Task: estimate the r2SCAN+rVV10 with HSE06 band edges result for TiAl3(001) on ZrGeTe4(010) (remark: this method failed a lab check: a barrier's change between two metals on one substrate).
Answer: n-type SBH 0.216 eV and p-type SBH 0.422 eV

Q: What does r2SCAN+rVV10 with HSE06 band edges give for Pt2Ge3(001) on LaCuO2(01-12) (remark: this method failed a lab check: a barrier's change between two metals on one substrate)?
A: The n-type SBH is 1.59 eV and the p-type SBH is 2.23 eV.

Q: What does r2SCAN with HSE06 band edges give for the ErPt3/AlGaAs2(001) interface (remark: this method failed its lab check; 4f levels left out)?
A: The n-type SBH is 0.90 eV and the p-type SBH is 0.84 eV.

Task: estimate the r2SCAN with HSE06 band edges result for the ZrFe2/Si(001) interface (remark: this method failed its lab check).
Answer: n-type SBH 0.56 eV and p-type SBH 0.56 eV

Task: estimate the r2SCAN+rVV10 with HSE06 band edges result for VN(100) on LaLuO3(100) (remark: this method failed a lab check: a barrier's change between two metals on one substrate).
Answer: n-type SBH 3.04 eV and p-type SBH 3.51 eV

Task: estimate the r2SCAN+rVV10 with HSE06 band edges result for 1L-WSSe (Se side down)/Mo(110) (remark: this method failed a lab check: a barrier's change between two contacts, against spectra).
Answer: n-type SBH 0.891 eV and p-type SBH 1.039 eV

In experiments on Cu on ZrO2, the Schottky barrier for electrons is 3.25 eV (ALD film on (100) Si, internal photoemission).
Task: estimate the r2SCAN+rVV10 with HSE06 band edges result for the ZrO2(100) (polar orthorhombic hafnia type)–Cu(111) interface.
Answer: n-type SBH 1.36 eV

Task: estimate the r2SCAN+rVV10 with HSE06 band edges result for the thortveitite-type Sc2Si2O7(110)–W(110) interface.
Answer: n-type SBH 1.88 eV

Task: estimate the r2SCAN+rVV10 with HSE06 band edges result for Fm-3m Rh(111) on P-3m1 CaMg2Bi2(0001) (remark: this method failed a lab check: a barrier's change between two metals on one substrate).
Answer: n-type SBH 0.337 eV

Experiment gives TaSi2 on SiC (6H) a Schottky barrier for electrons of 1.2 eV ((0001) face, n-type, Si-face, as-deposited sputtered contact).
Q: What does r2SCAN with HSE06 band edges give for the TaSi2/6H-SiC(0001) interface (remark: this method failed its lab check)?
A: The n-type SBH is 1.43 eV and the p-type SBH is 1.48 eV.

Q: What does r2SCAN+rVV10 with HSE06 band edges give for Pnma ZrGe(110) on P-4m2 InGaSb2(100) [zincblende (110)] (remark: this method failed a lab check: a barrier's change between two metals on one substrate)?
A: The n-type SBH is 0.03 eV and the p-type SBH is 0.08 eV.

Q: What does r2SCAN+rVV10 with HSE06 band edges give for Al(111) on SnS2(0001) (remark: this method failed a lab check: a barrier's change between two metals on one substrate)?
A: The n-type SBH is 1.16 eV and the p-type SBH is 1.12 eV.